Computed values

When Al3CoV4Ti2 (space group R-3m) is calculated with DFT-PBEsol, the unit cell volume (hexagonal axes, Z = 3) is 410.1 Å³.

When Ga3B2As5 (space group Imm2) is calculated with HSEsol, the unit cell volume (20 atoms) is 366.5 Å³.

We ran DFT (r2SCAN) on tetragonal triuranium silicide and found that its unit cell volume is 302.9 Å³ and its number of atoms in the cell is 16.

When B2NAs (space group Cmm2) is calculated with PBE+D3(BJ), the unit cell volume is 109.8 Å³ and the number of atoms in the cell is 8.

When AuLi3Cl4 (space group R3m) is calculated with DFT-PBEsol, the unit cell volume (hexagonal axes) is 506.8 Å³, the number of formula units Z is 3 and the volume per atom is 21.12 Å³.

When Zn2NdSi2 (space group I4/mmm) is calculated with DFT (r2SCAN), the unit cell volume is 179.7 Å³ and the number of atoms in the cell is 10.

When InScAg2F12 (space group P-1) is calculated with r2SCAN+rVV10, the unit cell volume is 219.4 Å³ and the number of formula units Z is 1.

We ran HSE03 on IrSmCa2 (space group Cmcm) and found that its unit cell volume is 500.2 Å³ and its number of atoms in the cell is 16.

When As2S9 (space group R32) is calculated with r2SCAN+rVV10, the unit cell volume (hexagonal axes) is 1032 Å³ and the number of atoms in the cell is 33.

We ran PET-OMat (a learned potential that was trained on PBE), at its own relaxed structure and not DFT's on C54-titanium disilicide and found that its unit cell volume (24 atoms) is 339.4 Å³ and its volume per atom is 14.14 Å³.

When CdK2GeTe4 (space group I-4) is calculated with rMS-RPBEl, the unit cell volume is 656.6 Å³ and the number of formula units Z is 2.

When Fe4VTi5 (space group R-3m) is calculated with DFT (r2SCAN), the unit cell volume (hexagonal axes) is 397.8 Å³ and the number of atoms in the cell is 30.